First-principles data

Q: What does r2SCAN+rVV10 with HSE06 band edges give for Se incorporated on the S sublattice in P2S7 [P2_1/c] (4e site, x = 0.03, y = 0.65, z = 0.82, in the growth limit that most favours the defect) (remark: further charges may be stable)?
A: The formation energy in the 0 charge state with the Fermi level at the valence band maximum is 0.16 eV.

Task: estimate the r2SCAN+rVV10 result for cubic Dy2O3 (110) with a cubic Ta (110) overlayer.
Answer: shortest interatomic distance across the interface 2.00 Å and interface dipole Δ 3.35 eV